DFT results

formula, symmetry, functional, absorption cross section per unit volume of a small sphere in water from 400 to 700 nm [μm²/μm³], absorption cross section per unit volume of a small sphere in water from 700 to 1350 nm [μm²/μm³]
MgIr2O6, P42/mnm, DFT (r2SCAN), 24, 12
NiNb3S6, P6322, DFT (r2SCAN), 6.6, 6.2
tetragonal HfZrTa2Sn2, No. 107, DFT (r2SCAN), 15, 5.2
La3Mg4, I4/mmm, DFT (r2SCAN), 18, 4.1
Nb4GaAl, P4/mcc, DFT (r2SCAN), 13, 3.9
Co3RhAl4, P4/mmm, DFT (r2SCAN), 19, 7.1
hexagonal Y3NiAg2In3, No. 189, DFT (r2SCAN), 17, 5.6
CrNi2Rh, P4/mmm, DFT (r2SCAN), 8.1, 3.6
monoclinic Ca3NiC4, No. 12, DFT (r2SCAN), 17, 14
BaMgInSn2, I-4m2, DFT (r2SCAN), 12, 5.3
ScAl2Si, I4/mmm, DFT (r2SCAN), 9.3, 4.3
La3Rh4Si4, Immm, DFT (r2SCAN), 17, 5.6
cubic K3Zn4F12, No. 229, DFT (r2SCAN), 1.4, 8.3
cubic Zr6PtBi, No. 200, DFT (r2SCAN), 17, 2.8
monoclinic Hf2Cu, No. 12, DFT (r2SCAN), 17, 4.3
Co5Si3, P63/mcm, DFT (r2SCAN), 15, 5.9